Calculated properties

When the (Sn_Ge + Sb_Si) complex in zinc blende GeSi (an ordered alloy) is calculated with DFT (r2SCAN), the lowest total energy found for defects 4.6 Å apart minus that of the nearest pair in the +1 charge state is 0.00 eV.
We ran DFT (r2SCAN) on N on O's site next to Si on Al's site in rhombohedral LaAlO3 in R-3c and found that its lowest total energy found for defects 4.14 Å apart minus that of the nearest pair in the 0 charge state is 0.37 eV, its lowest total energy found for defects 4.34 Å apart minus that of the nearest pair in the 0 charge state is 0.35 eV and its lowest total energy found for defects 4.35 Å apart minus that of the nearest pair in the 0 charge state is 0.35 eV.
When Li on Zn's site next to Si on Zn's site in wurtzite ZnO in P63mc is calculated with DFT (r2SCAN), the lowest total energy found for defects 4.56 Å apart minus that of the nearest pair in the +1 charge state is 0.33 eV.